DFT results

Task: estimate the DD-RSH-CAM result for Zr on Y's site in Y3IrO6 (R-3).
Answer: transition level above valence band (+1/0) 3.06 eV and transition level below conduction band (+1/0) 2.23 eV

Q: What does DFT (r2SCAN) give for Zn₃Se₂Te (C222)?
A: The lattice constant a is 5.823 Å, the lattice constant b is 17.45 Å and the lattice constant c is 5.812 Å.

Q: What does DFT (r2SCAN) give for V5WAl2 (Pbam)?
A: The resistivity times mean free path along worst axis is 19.4 ×10⁻¹⁶ Ω m² and the spin polarisation of current is 0.0 %.

Task: estimate the DFT (r2SCAN) result for Zr₂CrCoIr₂Al₂ (P-4m2).
Answer: states at the Fermi level per eV per atom of its element (Zr 4d) 0.23, states at the Fermi level per eV per atom of its element (Cr 3d) 0.65, states at the Fermi level per eV per atom of its element (Co 3d) 0.19, states at the Fermi level per eV per atom of its element (Ir 5d) 0.22 and states at the Fermi level per eV per atom of its element (Al 3p) 0.14

Q: What does r2SCAN+U give for Ba₂Nd₂Co₄O₁₁ (P2/m)?
A: The unscreened plasma energy of free electrons is 1.99 eV, the least unscreened plasma energy over polarisations is 0.12 eV, the lowest plasmon is 21.11 eV, the sunlight absorbed by an opaque piece is 75 %, the daylight through a 10 nm film is 64 % and the width of hyperbolic range is 0.53 eV.

Task: estimate the optB86b-vdW result for Y₃Sc₅O₄ (C2) (remark: doubtful: it includes the strain energy of another functional's geometry).
Answer: energy of formation -2.09 eV per atom

Task: estimate the r2SCAN+rVV10 result for Na₂SnGeBr₆ (R3).
Answer: calculated band gap 2.71 eV

Task: estimate the r2SCAN-L result for MgCdHg₂Te₄ (P3m1) (remark: doubtful: the gap is so narrow that the bands may be inverted).
Answer: hole mass (harmonic mean over directions) 0.105 m_e

Task: estimate the r2SCAN with HSE06 band edges result for a Ga dopant on an Al site in κ-Al₂O₃ (crystallographic site 4a located at 0.18, 0.35, 0.2).
Answer: transition level above valence band (0/-2) 6.56 eV and transition level below conduction band (0/-2) 0.44 eV

Q: What does DFT (r2SCAN) give for LaAl3AmO7 (P21)?
A: The other spins edge below the valence band top is 4.67 eV and the other spins edge above the conduction band bottom is 0.20 eV.

Task: estimate the r2SCAN + spin-orbit coupling result for CaVSi₂O₆ (C2/c).
Answer: magnetic anisotropy energy 0.013 meV per magnetic atom

Task: estimate the hybrid DFT (HSE06) result for Zn₂GeSiN₄ (I-42m).
Answer: calculated smallest direct gap 3.290 eV and hole mass (harmonic mean over directions) 1.219 m_e

Q: What does r2SCAN with HSE06 band edges give for interstitial Sc in Sc11Nb3O24 (P1) (in the growth that favours it most) (remark: further charges may be stable)?
A: The formation energy with Fermi level at valence band top (charge +3) is -7.41 eV and the formation energy with Fermi level at valence band top (charge +2) is -3.73 eV.

Task: estimate the r2SCAN+D3(BJ) result for Bi₄Se₄Br₃Cl (Cm).
Answer: lowest optical phonon at the zone centre (negative if imaginary) 18.28 cm⁻¹

Task: estimate the r2SCAN + spin-orbit coupling result for CsAuCl₂ (R-3m).
Answer: valence spin splitting 0.00 meV, valence spin splitting coefficient α 0.00 eV Å, conduction spin splitting 0.00 meV and conduction spin splitting coefficient α 0.00 eV Å

Task: estimate the r2SCAN+rVV10 result for Se₀.₇₅As₀.₁₉Ge₀.₀₆ glass (remark: a learned potential made the glass).
Answer: mean Born charge (As) 1.68 e, mean Born charge (Ge) 2.52 e and mean Born charge (Se) -0.63 e

Q: What does DFT (r2SCAN) give for Nd₄O₄Se₃ (Amm2) (remark: without LO-TO splitting)?
A: The top optical phonon is 504 cm⁻¹.

Task: estimate the r2SCAN+U result for Na4Ni5O10 (P-1).
Answer: energy above hull 0.0 meV/atom and density 4.70 g/cm³

Task: estimate the hybrid DFT (HSE06) result for the Si 2p3/2 core level of La₂SiO₅ (C2/c).
Answer: binding energy from the valence band top 97.97 eV

Task: estimate the DFT (PBEsol) result for Cs2TeCl4I2 (I4/mmm).
Answer: lowest optical phonon at the zone centre (negative if imaginary) 10.98 cm⁻¹, mean electronic relative permittivity 4.355, long-wavelength refractive index (mean over directions) 2.087 and birefringence (extraordinary less ordinary index) 0.341

Task: estimate the DFT (r2SCAN) result for Nd₂WC₂ (P4₂/mnm).
Answer: nearest neighbours (W–C) 2.07 Å and nearest neighbours (Nd–C) 2.50 Å

Task: estimate the DFT (r2SCAN) result for Sc₄CoNi₂Rh (R-3m).
Answer: interband ε2 (0.5 eV) 46, interband ε2 (0.75 eV) 25, interband ε2 (1 eV) 25, interband ε2 (1.25 eV) 26, interband ε2 (1.5 eV) 18 and interband ε2 (2 eV) 10

Task: estimate the r2SCAN + spin-orbit coupling result for holes in PN₂H (P2₁2₁2₁).
Answer: Seebeck coefficient at 600 K (doping 1e+18 per cm³) 636 μV/K, Seebeck coefficient at 600 K (doping 1e+19 per cm³) 438 μV/K, Seebeck coefficient at 600 K (doping 1e+20 per cm³) 246 μV/K and Seebeck coefficient at 600 K (doping 1e+21 per cm³) 94 μV/K

Task: estimate the r2SCAN+rVV10 result for InSn₃Bi (Pnma).
Answer: resistivity times mean free path along worst axis 18.5 ×10⁻¹⁶ Ω m²

Task: estimate the r2SCAN+rVV10 result for Ti₀.₆Ta₀.₄Ox glass (remark: a learned potential made the glass).
Answer: Cahill-Pohl minimum thermal conductivity at 300 K 0.93 W/(m K), Cahill-Pohl minimum thermal conductivity at high temperature 1.0 W/(m K), longitudinal speed of sound 4.77 km/s and transverse speed of sound 2.59 km/s

Q: What does DFT (r2SCAN) give for LiYPtGe₂ (I-4m2)?
A: The unscreened plasma energy of free electrons is 4.41 eV, the least unscreened plasma energy over polarisations is 4.36 eV, the lowest plasmon is 15.90 eV, the sunlight absorbed by an opaque piece is 46 %, the daylight through a 10 nm film is 28 % and the width of hyperbolic range is 0.00 eV.

Q: What does hybrid DFT (HSE06) give for KCoMn₂Br₈ (P2/m)?
A: The calculated gap of one spin is 4.30 eV.

Q: What does DFT (r2SCAN) give for Sr₃CoON₂ (P4/mmm)?
A: The bulk over shear modulus is 1.71, the longitudinal sound speed is 5.47 km/s, the transverse sound speed is 3.14 km/s, the mean sound speed is 3.49 km/s, the Debye temperature is 395 K and the minimum lattice thermal conductivity is 0.95 W/(m K).

Task: estimate the hybrid DFT (HSE06) result for a slab model of the (10-10) surface of Fe₃Sn (ca. 9 Å thick, outermost tin exchanged for lead).
Answer: density of states within about 0.2 eV of the Fermi level 0.282 states/eV per atom, spin polarisation near the Fermi level -21.87 % and largest spin moment on one atom 3.043 μB

Task: estimate the HSE06+BSE result for FrLi₃S₂ (P-3m1) (under biaxial strain of -2% in the (10-10) plane).
Answer: binding energy of the lowest direct exciton 0.911 eV and refractive index at 589 nm with excitons 2.115

Task: estimate the r2SCAN+rVV10 result for HgPaCl₄ (Imma).
Answer: electron mass (along c) 3.5 m_e and electron mass (along a) 5.2 m_e

Task: estimate the DFT (r2SCAN) result for CaCu2O4 (I41/a).
Answer: volume 10.9 Å³ per atom